crystal; space group; system; theory; remark; result
ZnSnP2(101) (I-42d)/CuAlSe2(101) (I-42d), coincidence cell 2; -; -; r²SCAN+rVV10 with dielectric-dependent hybrid r²SCAN band edges; this method missed its lab check; valence-band offset (ZnSnP2 minus CuAlSe2) 0.45 eV
Sc6RuGa5; Cmmm, #65; -; r2SCAN; -; calculated band gap Eg 0.00 eV
PtGe3; Cmce; -; r2SCAN; -; volume per atom 17.5 Å^3/atom
Ag2TeO2F4; Pbcn, #60; -; HSE06; -; calculated band gap Eg 2.10 eV
WAl12; Im-3; -; r2SCAN; -; volume per atom 16.4 Å^3/atom
C10H10ClNO3; P-1, #2; -; r²SCAN+rVV10; -; "first-neighbor distance r(H–O) 0.97 Å; first-neighbor distance r(H–N) 1.05 Å; first-neighbor distance r(C–H) 1.08 Å; first-neighbor distance r(C–O) 1.22 Å; first-neighbor distance r(C–N) 1.32 Å; first-neighbor distance r(C–C) 1.37 Å"
CdSbO2Cl; P21/m, #11; -; r2SCAN; -; "electron DOS effective mass 0.76 m₀; effective density of states at the conduction band edge at 300 K 1.7e+19 per cm³; spacing of the two lowest CBs 1.16 eV; hole eff. mass 1.6 m₀; hole DOS effective mass 2.3 m₀; hole effective density of states (Nv) at 300 K 8.6e+19 per cm³"
MnNiSb6; C2/m, #12; -; r2SCAN; -; volume per atom 25.6 Å^3/atom
ZrTa2Mn9; R-3m, #166; -; r2SCAN; -; "4d-projected local density of states at the Fermi level per eV per zirconium atom 0.59; 5d-projected local density of states at the Fermi level per eV per tantalum atom 0.77; 3d-projected local density of states at the Fermi level per eV per manganese atom 0.47"
CoGe; C2/m; -; r2SCAN; -; volume per atom 12.2 Å^3/atom
Ba8AgAu2P; P2/m, #10; -; r2SCAN; -; E_f -0.56 eV/atom
Li2Ba4Cd3P6; Cmcm, #63; -; HSE06; -; calculated band gap Eg 1.09 eV
Cu2HgSiTe3Se; Cm, #8; -; r²SCAN+rVV10; -; "hole effective mass at 6° from the normal to the bc plane 0.14 m₀; mh* along b 0.74 m₀; effective mass of holes at 6° to the c-axis 1.5 m₀"
Na3Mg2UTe6; C2/m, #12; -; r²SCAN+rVV10; -; "one-dimensional rms displacement of Na atoms at 298 K 0.158 Å; one-dimensional rms displacement of Mg atoms at 298 K 0.141 Å; one-dimensional rms displacement of U atoms at 298 K 0.102 Å; one-dimensional rms displacement of Te atoms at 298 K 0.118 Å"
I4/mcm Nb5Si3(110) on I4/mcm CuAl2(211); -; -; r²SCAN+rVV10; -; "interfacial work of separation 3.67 J/m^2; minimum distance across the interface d_min 2.38 Å; Φ(Nb5Si3) − Φ(CuAl2) -0.186 eV"
AgZnNi2F8; C2/m, #12; at 300 K; r²SCAN+U; -; "100 × F_cubic/F_harmonic at classical thermal displacements 21; Γ_4ph as a percentage of Γ_total for heat-carrying phonons 13; tunnelling contribution as a percentage of thermal conductivity 12"